DFT results

rhombohedral CaLaBiZrO$_{6}$ [R3]
functional: hybrid DFT (HSE06)
onset of the high-absorption region (α ≥ 10/μm): 5.191 eV
R(589 nm): 11.98 %
refractive index at 589 nm: 2.059
extinction coefficient at 589 nm: 0.000
refractive index at 193 nm: 2.715
extinction coefficient at 193 nm: 0.657